Simulation summary

Q: What does DFT (r2SCAN) give for Sr<sub>3</sub>CuRhO<sub>6</sub> (No. 15)?
A: The single-crystal elastic constant C11 is 169 GPa, the single-crystal elastic constant C12 is 78.6 GPa, the single-crystal elastic constant C13 is 78.5 GPa, the single-crystal elastic constant C22 is 171 GPa, the single-crystal elastic constant C23 is 61.3 GPa and the single-crystal elastic constant C33 is 208 GPa.

Q: What does DFT (r2SCAN) give for LaMgPdAg (No. 160)?
A: The single-crystal elastic constant C11 is 103 GPa, the single-crystal elastic constant C12 is 50.2 GPa, the single-crystal elastic constant C13 is 47.0 GPa, the single-crystal elastic constant C33 is 84.1 GPa, the single-crystal elastic constant C44 is 23.6 GPa and the single-crystal elastic constant C14 is -2.4 GPa.

Task: estimate the DFT (r2SCAN) result for Ca<sub>5</sub>Si<sub>2</sub>P (No. 140).
Answer: single-crystal elastic constant C11 105 GPa, single-crystal elastic constant C12 20.9 GPa, single-crystal elastic constant C13 25.2 GPa, single-crystal elastic constant C33 66.5 GPa, single-crystal elastic constant C44 30.8 GPa and single-crystal elastic constant C66 42.5 GPa

Q: What does DFT (r2SCAN) give for CaZrV<sub>2</sub>O<sub>8</sub> (No. 119)?
A: The single-crystal elastic constant C11 is 261 GPa, the single-crystal elastic constant C12 is 54.6 GPa, the single-crystal elastic constant C13 is 91.4 GPa, the single-crystal elastic constant C33 is 350 GPa, the single-crystal elastic constant C44 is 48.3 GPa and the single-crystal elastic constant C66 is 22.1 GPa.

Task: estimate the DFT (r2SCAN) result for BaMg<sub>2</sub>AgZn (No. 107).
Answer: single-crystal elastic constant C11 47.9 GPa, single-crystal elastic constant C12 28.9 GPa, single-crystal elastic constant C13 30.8 GPa, single-crystal elastic constant C33 53.7 GPa, single-crystal elastic constant C44 19.5 GPa and single-crystal elastic constant C66 11.0 GPa

Q: What does DFT (r2SCAN) give for BaMg<sub>2</sub>Ag<sub>3</sub> (No. 63)?
A: The single-crystal elastic constant C11 is 61.8 GPa, the single-crystal elastic constant C12 is 31.8 GPa, the single-crystal elastic constant C13 is 26.9 GPa, the single-crystal elastic constant C22 is 50.8 GPa, the single-crystal elastic constant C23 is 31.6 GPa and the single-crystal elastic constant C33 is 62.1 GPa.

Task: estimate the r²SCAN+U result for V<sub>4</sub>O<sub>7</sub>F<sub>5</sub> (No. 1).
Answer: single-crystal elastic constant C45 -13.3 GPa, single-crystal elastic constant C46 2.9 GPa and single-crystal elastic constant C56 -8.1 GPa

Task: estimate the DFT (r2SCAN) result for La<sub>3</sub>WC<sub>3</sub> (No. 63).
Answer: single-crystal elastic constant C44 46.9 GPa, single-crystal elastic constant C55 37.8 GPa and single-crystal elastic constant C66 37.5 GPa

Task: estimate the DFT (r2SCAN) result for InB<sub>3</sub>O<sub>6</sub> (No. 5).
Answer: single-crystal elastic constant C11 124 GPa, single-crystal elastic constant C12 99.7 GPa, single-crystal elastic constant C13 85.1 GPa, single-crystal elastic constant C22 99.3 GPa, single-crystal elastic constant C23 73.2 GPa and single-crystal elastic constant C33 245 GPa

Q: What does DFT (r2SCAN) give for Ni2CuAuZn4 (R-3m)?
A: The single-crystal elastic constant C11 is 242 GPa, the single-crystal elastic constant C12 is 117 GPa, the single-crystal elastic constant C13 is 97.3 GPa, the single-crystal elastic constant C33 is 256 GPa, the single-crystal elastic constant C44 is 30.5 GPa and the single-crystal elastic constant C14 is -39.5 GPa.

Task: estimate the DFT (r2SCAN) result for Cu<sub>12</sub>GaAl<sub>3</sub> (No. 123).
Answer: single-crystal elastic constant C11 175 GPa, single-crystal elastic constant C12 135 GPa, single-crystal elastic constant C13 142 GPa, single-crystal elastic constant C33 171 GPa, single-crystal elastic constant C44 96.3 GPa and single-crystal elastic constant C66 93.7 GPa

Q: What does DFT (r2SCAN) give for CrFe<sub>5</sub>Al<sub>6</sub> (No. 65)?
A: The single-crystal elastic constant C11 is 176 GPa, the single-crystal elastic constant C12 is 121 GPa, the single-crystal elastic constant C13 is 109 GPa, the single-crystal elastic constant C22 is 179 GPa, the single-crystal elastic constant C23 is 95.4 GPa and the single-crystal elastic constant C33 is 120 GPa.

Q: What does r²SCAN+U give for VB4O7 (Cmcm)?
A: The single-crystal elastic constant C11 is 458 GPa, the single-crystal elastic constant C12 is 146 GPa, the single-crystal elastic constant C13 is 163 GPa, the single-crystal elastic constant C22 is 294 GPa, the single-crystal elastic constant C23 is 119 GPa and the single-crystal elastic constant C33 is 425 GPa.

Task: estimate the r²SCAN+U result for Bi<sub>2</sub>MnF<sub>12</sub> (No. 1).
Answer: single-crystal elastic constant C44 15.0 GPa, single-crystal elastic constant C55 53.5 GPa, single-crystal elastic constant C66 14.6 GPa, single-crystal elastic constant C14 2.7 GPa, single-crystal elastic constant C15 -6.0 GPa and single-crystal elastic constant C16 -4.0 GPa

Q: What does DFT (r2SCAN) give for SrCuAu<sub>4</sub>Ga<sub>2</sub> (No. 166)?
A: The single-crystal elastic constant C11 is 137 GPa, the single-crystal elastic constant C12 is 79.1 GPa, the single-crystal elastic constant C13 is 54.6 GPa, the single-crystal elastic constant C33 is 93.9 GPa, the single-crystal elastic constant C44 is 14.9 GPa and the single-crystal elastic constant C14 is -7.9 GPa.

Task: estimate the r²SCAN+U result for MnGeO<sub>4</sub> (No. 109).
Answer: single-crystal elastic constant C11 520 GPa, single-crystal elastic constant C12 22.3 GPa, single-crystal elastic constant C13 161 GPa, single-crystal elastic constant C33 549 GPa, single-crystal elastic constant C44 163 GPa and single-crystal elastic constant C66 55.0 GPa